First-principles data

At the r2SCAN level, Cs2TlRh3F12 (R-3m) shows a V$_{zz}$ at the Rh nucleus of -12.5 ×10²¹ V/m² and an EFG asymmetry (Rh) of 0.00.